YPt2 (space group Fd-3m) | r²SCAN | unit cell volume (Z = 8): 447.3 Å³
BiSbSe3 (space group P2/m) | optB88-vdW | unit cell volume (Z = 2): 294.3 Å³
rhombohedral cobalt metatitanate (space group R3̄, no. 148) | GGA-PBE | unit cell volume (hexagonal axes, 30 atoms): 310.7 Å³
YSBr (space group Pmmn) | rev-vdW-DF2 | unit cell volume (Z = 2): 175.5 Å³
ferruccite (NaBF4) (space group Cmcm) | optB88-vdW | unit cell volume: 283.2 Å³ | number of atoms in the cell: 24 | volume per atom: 11.80 Å³
tetragonal Hf₂Fe₄SnC (space group P4/mmm, no. 123) | GGA-PBEsol | unit cell volume (8 atoms): 101.5 Å³
monoclinic Hf₅TaC₄ (space group C2/m, no. 12) | r²SCAN | unit cell volume (Z = 2): 288.6 Å³
trigonal Ga₃AlN₃P (space group P3m1, no. 156) | SevenNet-0 (machine-learned potential) | unit cell volume: 108.9 Å³ | number of formula units Z: 1 | volume per atom: 13.61 Å³
rhombohedral LiPt₂In₃ (space group R3m, no. 160) | WC | unit cell volume (hexagonal axes, 18 atoms): 379.2 Å³ | volume per atom: 21.07 Å³
monoclinic Li₂Ga₂S₃Te (space group C2, no. 5) | r²SCAN | unit cell volume (16 atoms): 357.4 Å³
Co3NiCu3In (space group P-6m2) | GGA-PBEsol | unit cell volume: 95.62 Å³ | number of atoms in the cell: 8
trigonal SrZn₂Sb₂ (space group P3̄m1, no. 164) | PBE+rVV10L | unit cell volume (5 atoms): 137.1 Å³
hexagonal Bi₂GaInSe₆ (space group P6̄m2, no. 187) | MACE-MPA-0 (machine-learned potential) | unit cell volume: 292.8 Å³ | number of atoms in the cell: 10 | volume per atom: 29.28 Å³
rhombohedral Rb₃ScAl₂Sb₃H₃ (space group R3, no. 146) | r2SCAN0 | unit cell volume (hexagonal axes, 36 atoms): 1011 Å³
FeSi-type ruthenium monosilicide | GGA-PBEsol | unit cell volume: 103.5 Å³ | number of formula units Z: 4
Ti2SeS (space group P-6m2) | GGA-PBEsol | unit cell volume: 61.37 Å³ | number of formula units Z: 1
Sc5Ge4 (space group Cmce) | r²SCAN | unit cell volume (36 atoms): 719.3 Å³
orthorhombic Mg₂ZrPd (space group Cmcm, no. 63) | r²SCAN | unit cell volume: 317.3 Å³ | number of atoms in the cell: 16
orthorhombic Mg₄In₃ (space group Immm, no. 71) | r²SCAN | unit cell volume (14 atoms): 317.1 Å³
hexagonal RbLuO₂ (space group P6₃/mmc, no. 194) | MACE-MPA-0 (machine-learned potential) | unit cell volume (Z = 2): 132.4 Å³
EuMg2Ag (space group Cmcm) | r²SCAN | unit cell volume: 407.7 Å³ | number of atoms in the cell: 16
YGaI (space group P-3m1) | r2SCAN+D4 | unit cell volume (6 atoms): 173.7 Å³ | volume per atom: 28.95 Å³
tetragonal LiBPbO₄ (space group I4̄, no. 82) | r²SCAN | unit cell volume: 163.1 Å³ | number of formula units Z: 2
antifluorite Mg2Sn (space group Fm-3m) | vdW-DF-cx | unit cell volume (12 atoms): 310.1 Å³